DFT results

rock-salt BaO by r2SCAN0 → net magnetic moment μ 0.00 μ_B/atom
cubic BeCu [No. 221] by PBEsol → net magnetic moment μ 0.00 μ_B/atom
monoclinic MnMgKCl5 [No. 15] by r2SCAN+U+rVV10 → net magnetic moment μ 0.00 μ_B/atom
Rb2LaThO3N [Pbcm] by r2SCAN+rVV10 → net magnetic moment μ 0.00 μ_B/atom
orthorhombic GaSr2GeP [No. 36] by HSE06 → net magnetic moment μ 0.00 μ_B/atom
cubic RhNi4Mg [No. 216] by r²SCAN → net magnetic moment μ 0.53 μ_B/atom
orthorhombic CdCu2GeSe2S2 [No. 31] by r²SCAN → net magnetic moment μ 0.00 μ_B/atom
KFeCl3 [C2/m] by r2SCAN+U+rVV10 → net magnetic moment μ 0.00 μ_B/atom
tetragonal GaNi9Sc2 [No. 123], -2.4% biaxial strain parallel to (001) by r²SCAN → net magnetic moment μ 0.18 μ_B/atom
SrFe2In3 [Cmcm] by r²SCAN → net magnetic moment μ 0.00 μ_B/atom
rhombohedral CuPd3Ca2 [No. 166] by r2SCAN+rVV10 → net magnetic moment μ 0.00 μ_B/atom
tetragonal Ruddlesden–Popper Mn2Ca3O7 by LDA (remark: not the ground state) → net magnetic moment μ 0.50 μ_B/atom
cubic PuInF6 [No. 225] by r2SCAN+U → net magnetic moment μ 0.62 μ_B/atom
B20 CrGe [P213], -1% biaxial strain in the (001) plane by rSCAN → net magnetic moment μ 0.95 μ_B/atom
orthorhombic MnPbSBr2 [No. 63] by r2SCAN+U+rVV10 → net magnetic moment μ 0.00 μ_B/atom
tetragonal MgB2F8 [No. 87] by r²SCAN → net magnetic moment μ 0.00 μ_B/atom
Rb4NaHg3F12 [Im-3m] by r²SCAN → net magnetic moment μ 0.05 μ_B/atom
monoclinic Hf2Sc3N5 [No. 12] by r²SCAN → net magnetic moment μ 0.00 μ_B/atom
orthorhombic ordered Sr1.5Ca0.5Ga [No. 71] by r²SCAN → net magnetic moment μ 0.04 μ_B/atom
MnNp2N3 [Immm] by r²SCAN → net magnetic moment μ 0.65 μ_B/atom
Ti6MnIr5 [Cmmm] by r²SCAN → net magnetic moment μ 0.00 μ_B/atom
ZnInGaSnO6 [R3] by HSE06 → net magnetic moment μ 0.00 μ_B/atom
tetragonal Ga2CoFeV2Mo2 [No. 115], fixed Mo2Mn2FeCoGa2 cell by r²SCAN (remark: doubtful) → net magnetic moment μ 0.42 μ_B/atom
rhombohedral Na3ThC4O12 [No. 155] by r²SCAN → net magnetic moment μ 0.05 μ_B/atom